r2SCAN gives L12 Ag3Mg an unscreened plasma energy ħω_pl of 9.0 eV, a root-mean-square Fermi velocity of 1.39 ×10⁶ m/s, a D(E_F) including both spins of 0.28 per eV per atom, a λ_ep of 0.20, a λ_tr of 0.21 and a median phonon energy weighted by α_tr²F(ω)/ω of 11 meV.